Within PBE, FePt (space group Pm-3m) (remark: not the ground state) is found to have a unit cell volume (2 atoms) of 28.53 Å³.
Within MS1, Cr₁₂PdRh₃ (space group Fm3̄) is found to have a unit cell volume (Z = 4) of 769.6 Å³ and a volume per atom of 12.02 Å³.
Within r2SCAN, LaPtGe₂As (space group I4mm) is found to have a cell volume of 205.3 Å³, a number of formula units Z of 2 and a volume per atom of 20.53 Å³.
Within r2SCAN, KNi₂Se₂ (space group I4/mmm) is found to have a unit cell volume (10 atoms) of 199.4 Å³ and a volume per atom of 19.94 Å³.
FePt₂ (space group P6₃/mmc) was studied in r2SCAN, where its unit cell volume equals 87.78 Å³, its number of atoms in the cell equals 6 and its volume per atom equals 14.63 Å³.
Within PBEsol, pyrochlore Lu₂V₂O₇ is found to have a volume of the conventional unit cell (Z = 8) of 962.3 Å³.
Within PBEsol, NbZr2O6 (space group P-3m1) is found to have a unit-cell volume of 95.30 Å³, a number of atoms in the cell of 9 and a volume per atom of 10.59 Å³.
Within r2SCAN, KNaS₂ (space group P6₃/mmc) is found to have a volume of the unit cell of 213.5 Å³ and a number of atoms in the cell of 8.
Within PBEsol, CuVOTe (space group P4/nmm) is found to have a volume of the unit cell (8 atoms) of 121.3 Å³.
HgN4H8Cl2 (space group C2/m) was studied in HSE06, where its unit cell volume (Z = 2) equals 327.3 Å³ and its volume per atom equals 10.91 Å³.
Within PET-OMat-S (machine-learned potential), Ga₄AlIn₅P₄Sb₆ (space group Cm) is found to have a cell volume of 1166 Å³ and a number of formula units Z of 2.
Rb₂Sc₂F₄Br₃Cl (space group I4mm) was studied in r2SCAN, where its cell volume V (24 atoms) equals 594.7 Å³.
Within r²SCAN+U, ZnPtCrO3 (space group R3m) is found to have a volume of the conventional unit cell (hexagonal axes) of 821.5 Å³ and a number of formula units Z of 12.
Within PBEsol, MgTiZn (space group P4/nmm) is found to have a cell volume V (6 atoms) of 103.4 Å³.
InCuSn₂ (space group P6̄m2) was studied in PET-OMat-S (machine-learned potential), where its unit-cell volume equals 194.3 Å³ and its number of atoms in the cell equals 8.
Within r2SCAN, KB₅O₇(OH)₂ (space group P2₁/c) is found to have a unit cell volume of 745.3 Å³ and a number of atoms in the cell of 68.
YCd₄AsO₄ (space group P4/mmm) was studied in PBE, where its unit cell volume (10 atoms) equals 174.0 Å³.
Within r2SCAN, HfPt₂Ge₃ (space group Pm) is found to have a unit cell volume of 115.0 Å³ and a number of atoms in the cell of 6.
Within SevenNet-0 (machine-learned potential), ScSbS (space group P4/nmm) is found to have a unit cell volume of 138.4 Å³ and a number of atoms in the cell of 6.
TiMnP (space group Pnma) was studied in r2SCAN, where its volume of the conventional unit cell (Z = 4) equals 155.0 Å³ and its volume per atom equals 12.92 Å³.
Zr2PtGa2 (space group P4/mbm) was studied in r2SCAN, where its cell volume equals 178.2 Å³ and its number of atoms in the cell equals 10.
C12H12CrO6 (space group R3) was studied in LDA, where its cell volume V (hexagonal axes) equals 836.0 Å³ and its number of formula units Z equals 3.
Within PBEsol, InSi2 (space group R-3m) is found to have a unit-cell volume (hexagonal axes) of 186.1 Å³ and a number of atoms in the cell of 9.
Within r2SCAN, CuAlSeS (space group Cm) is found to have a cell volume V (Z = 6) of 482.6 Å³.
mullite-type BiMn₂O₅ was studied in r2SCAN, where its cell volume (Z = 4) equals 369.9 Å³.
NiAs-type CoAs was studied in MACE-MPA-0 (machine-learned potential), where its volume of the unit cell (Z = 2) equals 55.46 Å³.
Within optB86b-vdW, NaGaP₂S₆ (space group P312) is found to have a unit cell volume (10 atoms) of 215.7 Å³.
CaGdAlO₄ (space group Cmcm) was studied in r2SCAN, where its cell volume (Z = 4) equals 318.1 Å³.
Cd₃ZnS₂Se₂ (space group R3m) was studied in Stillinger-Weber (force field), where its conventional cell volume (hexagonal axes, 24 atoms) equals 599.7 Å³.
CdZnP₄ (space group Cc) was studied in r2SCAN, where its conventional cell volume equals 529.7 Å³ and its number of atoms in the cell equals 24.
Within r2SCAN, ZrPtCuZn (space group F4̄3m) is found to have a cell volume (Z = 4) of 251.8 Å³.
Within r²SCAN+U, CrVW₂O₈ (space group Cmmm) is found to have a unit cell volume (24 atoms) of 259.2 Å³.